At the rev-vdW-DF2 level, Nb2WMo (Cmm2) shows a volume of the unit cell of 133.5 Å³ and a number of formula units Z of 2. At the PBEsol level, Mo4W5Nb (P4/mmm) shows a volume of the unit cell (Z = 1) of 156.9 Å³ and a volume per atom of 15.69 Å³. According to r²SCAN, Ba2Mn2FeCoP4 (C222) (remark: doubtful: the cells may be in different spin or electronic states, so their differences needn't come from the stated change) has a volume of the unit cell of 359.7 Å³ and a number of atoms in the cell of 20. At the PBEsol level, Zr2PbCaO6 (Pmm2) shows a volume of the unit cell of 142.0 Å³, a number of formula units Z of 1 and a volume per atom of 14.20 Å³. At the PET-OMat-S (machine-learned potential) level, NbMo2C2N (Amm2) shows a volume of the unit cell (12 atoms) of 128.3 Å³. At the PBEsol level, Ni2Th (Fd-3m) shows a volume of the unit cell of 375.5 Å³, a number of formula units Z of 8 and a volume per atom of 15.65 Å³. At the r2SCAN+rVV10 level, Rb4Pr3NpS8 (R-3m) shows a volume of the unit cell (hexagonal axes, Z = 3) of 1408 Å³. At the PBE+D3(BJ) level, CuPS2 (Pnma) shows a volume of the unit cell (Z = 4) of 280.7 Å³. According to r2SCAN+rVV10, Ba2BiSe4 (Pbam) has a volume of the unit cell (Z = 2) of 458.1 Å³. According to PBEsol, demicheleite-(I) (BiSI) (Pnma) has a volume of the unit cell of 358.9 Å³ and a number of formula units Z of 4. According to MACE-MPA-0+D3(BJ) (machine-learned potential), RbSbO2 (C2/c) has a volume of the unit cell of 333.8 Å³ and a number of formula units Z of 4. According to PET-OMAD-S (machine-learned potential), AlGaY2N4 (C2/m) has a volume of the unit cell (16 atoms) of 183.9 Å³. At the r²SCAN level, KCdCO3H (P-6m2) shows a volume of the unit cell of 93.57 Å³ and a number of atoms in the cell of 7. According to MACE-MPA-0 (machine-learned potential), Mo2W2Ta (I4/mmm) has a volume of the unit cell of 163.0 Å³, a number of atoms in the cell of 10 and a volume per atom of 16.30 Å³. According to PBEsol, WCs2O2S2 (C2/c) has a volume of the unit cell of 795.3 Å³ and a number of atoms in the cell of 28. At the MACE-MPA-0 (machine-learned potential) level, Pb2TeS5 (C2/c) shows a volume of the unit cell of 823.6 Å³, a number of atoms in the cell of 32 and a volume per atom of 25.74 Å³. According to r2SCAN+rVV10, AlBaON (Cmce) has a volume of the unit cell of 504.0 Å³ and a number of atoms in the cell of 32. At the r2SCAN+rVV10 level, La2CaSb2 (P4/mbm) shows a volume of the unit cell (Z = 2) of 321.9 Å³ and a volume per atom of 32.19 Å³. At the LDA level, Ga2Fe (P4/mmm) (remark: not the ground state; doubtful) shows a volume of the unit cell (3 atoms) of 42.43 Å³ and a volume per atom of 14.14 Å³. At the LDA level, AlSc2YO6 (R3) shows a volume of the unit cell (hexagonal axes) of 332.0 Å³ and a number of formula units Z of 3. At the PET-OMAD-S (machine-learned potential) level, Hg2MgTe3 (P3m1) shows a volume of the unit cell (6 atoms) of 205.1 Å³. At the r2SCAN+D3(BJ) level, ScLuS2BrCl (Pmm2) shows a volume of the unit cell of 152.1 Å³ and a number of formula units Z of 1. At the PBE level, Al2RhRu (P4/mmm) shows a volume of the unit cell (4 atoms) of 54.24 Å³. At the r2SCAN+SOC level, HgPd5 (Cmmm) shows a volume of the unit cell (12 atoms) of 188.0 Å³ and a volume per atom of 15.67 Å³. According to r2SCAN+rVV10, Y2Mn2CoCuGe4 (C222) has a volume of the unit cell of 337.8 Å³ and a number of atoms in the cell of 20. At the r²SCAN level, CaB6 (calcium hexaboride) (Pm-3m) shows a volume of the unit cell (Z = 1) of 70.91 Å³. At the rev-vdW-DF2 level, WOBr2I2 (P1) shows a volume of the unit cell of 344.7 Å³, a number of formula units Z of 2 and a volume per atom of 28.73 Å³. At the EAM (force field) level, TiW4 (Fmmm) shows a volume of the unit cell (20 atoms) of 323.8 Å³. At the r²SCAN level, monoclinic rubidium tantalate shows a volume of the unit cell (Z = 8) of 666.4 Å³ and a volume per atom of 16.66 Å³. According to PBEsol, Ag2CaLi2P2 (R-3m) has a volume of the unit cell (hexagonal axes, 21 atoms) of 353.7 Å³. According to r2SCAN+U+rVV10, VNaI3 (R3c) has a volume of the unit cell (hexagonal axes) of 980.4 Å³, a number of atoms in the cell of 30 and a volume per atom of 32.68 Å³. At the vdW-DF-C09 level, AgRbO2 (Pmmm) shows a volume of the unit cell of 68.11 Å³ and a number of atoms in the cell of 4.